First-principles data

According to DFT-r2SCAN, RbNd2CuS4 [Cmcm] has an energy of formation of -1.90 eV/atom.
According to r²SCAN+rVV10, CsCuCd₂Se₃ [Ama2, no. 40] has a net moment of 0.00 μB/atom.
At the DFT-HSE06 level, Ca₂HgAsP [Cmc2₁, no. 36] shows a volume of 24.7 Å³/atom.
According to DFT-r2SCAN, Ca₄Ga₃Te [Cmcm, no. 63] has a net moment of 0.00 μB/atom.
According to PET-OMAD-S (machine-learned potential), ordered In₀.₅Ga₀.₅N [R3m, no. 160] has an energy of formation of -0.24 eV/atom.
At the r²SCANh level, Zn₃GaAlSe₆ [R3, no. 146] shows a computed least direct gap of 2.69 eV, a density of 4.84 g/cm³ and an energy above competing phases of 23 meV/atom.
According to DFT-r2SCAN, a neutral O vacancy in BaTa2O3(AsO4)2 [R32] (O-rich) has a defect formation energy of 2.03 eV.
At the r²SCAN+D4 level, AsTeIO₇ [Pc, no. 7] shows an energy of formation of -0.86 eV/atom.
At the DFT-r2SCAN level, KBa₂Nb₃O₁₀ [I4̄m2, no. 119] shows a volume of 15.8 Å³/atom.
At the r²SCAN with independent particles and HSE06's gap level, Rb4ZrTe3Se [Pnma] (gap: HSE06, wavelength: 589, thickness: 500) shows a spread of the onset of absorption between polarisations of 0.07 eV, an absorption coefficient at 589 nm of 0.00 per μm, a limiting solar efficiency of a film 500 nm thick of 3.3 %, an electronic permittivity by independent particles of 4.23 and a Abbe number of 7.2.
At the optB86b-vdW level, SnSi₂N₄ [Pm, no. 6] (remark: doubtful: it includes the strain energy of another functional's geometry) shows an energy of formation of -0.60 eV/atom.
According to r²SCAN+D3(BJ), an atomically thin sheet of ordered GaTe₀.₅Se₀.₅ [P6₃mc, no. 186] (N = 3 layers) has a cleavage energy of 0.27 J/m2.
According to DFT-r2SCAN, RuB [P6̄m2, no. 187] has a share of sunlight that a flat surface absorbs of 48 %, a plasmonic quality −ε1/ε2 at 633 nm of 0.00, a reflectance at 633 nm of 48 %, a transmittance of daylight through a film 10 nm thick of 31 %, a contrast of the reflectance between polarisations at 633 nm of 2 points and a mean ε2 of the transitions between bands from 800 to 2500 nm of 7.3.
At the DFT-r2SCAN level, GdNiGe [Pnma, no. 62] shows a largest atomic moment of 7.07 μB, a magnetisation of 0.00 T, a size of the spin polarisation at Fermi level of 0.0 % and a lead of parallel spins over the best other order of -6 meV per magnetic atom.
According to r²SCAN+rVV10, NaZr₃Te₃ [P6₃/m, no. 176] has a largest atomic moment of 0.97 μB, a magnetisation of 0.00 T, a size of the spin polarisation at Fermi level of 0.0 % and a lead of parallel spins over the best other order of -7 meV per magnetic atom.
At the DFT (LDA) level, a (101̄0) slab of hexagonal InN (thickness t = 6.1 Å) shows a mean distance to the nearest neighbour of 2.044 Å, a distance between the film's outermost nuclei of 4.038 Å and a shortest distance between two atoms of 2.021 Å.